At the r²SCAN level, BaLaPd₂Sn₄ (Amm2) shows an elastic constant (C44) of 29.2 GPa, an elastic constant (C55) of 37.6 GPa and an elastic constant (C66) of 30.1 GPa.
At the r2SCAN+rVV10 level, La₆Sb₂AsTe₃ (C2/m) shows an elastic constant (C46) of -10.5 GPa.
According to r²SCAN, IrPtZnGa (Pmmm) has an elastic constant (C44) of 121 GPa, an elastic constant (C55) of 90.1 GPa and an elastic constant (C66) of 94.4 GPa.
According to r²SCAN, Ca₃As₂ (tricalcium diarsenide) (R-3c) has a bulk modulus of 40 GPa.